{"formula": "δ-ZnAu2(CN)4", "xc": "r2SCAN", "N 2p PDOS per atom integrated over occupied states": 3.8, "band center ε_2p − E_VBM of occupied N states [eV]": -3.94}
{"formula": "LaMg3", "sg": "P63/mmc", "xc": "r2SCAN", "mean atoms-in-molecules (AIM) charge on La [e]": 0.73, "mean atoms-in-molecules (AIM) charge on Mg [e]": -0.24}